r2SCAN+rVV10 predicts that RaYAgS3 in C2/m has a closest Ag–S contact distance of 2.60 angstrom, a closest Y–S contact distance of 2.75 angstrom and a closest Ra–S contact distance of 3.11 angstrom.
r2SCAN+rVV10 gives Rb<sub>5</sub>OBrCl<sub>2</sub> in Immm a closest Rb–O contact distance of 2.62 angstrom, a closest Rb–Cl contact distance of 3.23 angstrom and a closest Rb–Br contact distance of 3.75 angstrom.
r2SCAN predicts that SrIr<sub>4</sub>Zn<sub>8</sub> in I4/mmm has a closest Ir–Zn contact distance of 2.57 angstrom and a closest Sr–Zn contact distance of 2.87 angstrom.
r2SCAN+rVV10 predicts that C<sub>6</sub>H<sub>18</sub>Cl<sub>4</sub>MnN<sub>2</sub> in P2<sub>1</sub>/c has a closest N–H contact distance of 1.03 angstrom, a closest H–C contact distance of 1.09 angstrom, a closest H–Cl contact distance of 2.18 angstrom and a closest Mn–Cl contact distance of 2.48 angstrom.
r2SCAN gives YMnCoP<sub>2</sub> in I-4m2 a closest Co–P contact distance of 2.20 angstrom, a closest Mn–P contact distance of 2.20 angstrom and a closest Y–P contact distance of 2.98 angstrom.
r2SCAN predicts that Pd2CuGa in Fm-3m has a closest Pd–Cu contact distance of 2.61 angstrom and a closest Pd–Ga contact distance of 2.61 angstrom.
r2SCAN gives Ba8MgIn2 in Immm a shortest Ba–Ba distance of 3.50 angstrom, a closest Ba–In contact distance of 3.72 angstrom and a closest Ba–Mg contact distance of 3.87 angstrom.
r2SCAN+rVV10 gives C<sub>11</sub>H<sub>12</sub>F<sub>3</sub>NO<sub>2</sub> in P2<sub>1</sub> a closest C–H contact distance of 1.08 angstrom, a closest O–N contact distance of 1.26 angstrom, a closest C–F contact distance of 1.34 angstrom, a shortest C–C distance of 1.39 angstrom and a closest C–O contact distance of 1.41 angstrom.
r2SCAN predicts that La2Sc2Sn2O in I4/mmm has a closest Sc–O contact distance of 2.24 angstrom, a closest La–O contact distance of 2.96 angstrom and a closest Sc–Sn contact distance of 3.07 angstrom.
r2SCAN predicts that Ti<sub>3</sub>Ga<sub>2</sub>Al in C2/c has a closest Ti–Al contact distance of 2.66 angstrom and a closest Ti–Ga contact distance of 2.69 angstrom.
r2SCAN gives KNiScS<sub>3</sub> in P2<sub>1</sub>/m a closest Ni–S contact distance of 2.24 angstrom, a closest Sc–S contact distance of 2.53 angstrom and a closest K–S contact distance of 3.16 angstrom.
r2SCAN+rVV10 predicts that Co<sub>2</sub>PtNb<sub>4</sub>Se<sub>12</sub> in C2/m has a closest Co–Se contact distance of 2.34 angstrom, a closest Pt–Se contact distance of 2.44 angstrom and a closest Nb–Se contact distance of 2.52 angstrom.
r2SCAN predicts that Mo<sub>2</sub>Co<sub>3</sub>Ga in P6<sub>3</sub>/mmc has a shortest Co–Co distance of 2.28 angstrom, a closest Co–Ga contact distance of 2.43 angstrom and a closest Mo–Co contact distance of 2.77 angstrom.
r2SCAN predicts that WPt<sub>12</sub>Ga<sub>3</sub> in P4/mmm has a closest Pt–Ga contact distance of 2.67 angstrom, a shortest Pt–Pt distance of 2.74 angstrom and a closest W–Pt contact distance of 2.74 angstrom.
r2SCAN+rVV10 predicts that KNa<sub>2</sub>BiI<sub>6</sub> in C2 has a closest Bi–I contact distance of 3.09 angstrom, a closest Na–I contact distance of 3.12 angstrom and a closest K–I contact distance of 3.41 angstrom.
r2SCAN+rVV10 gives Sr4Ge2Bi5 in P2/m a shortest Ge–Ge distance of 2.51 angstrom, a closest Ge–Bi contact distance of 2.93 angstrom, a shortest Bi–Bi distance of 3.22 angstrom and a closest Sr–Ge contact distance of 3.37 angstrom.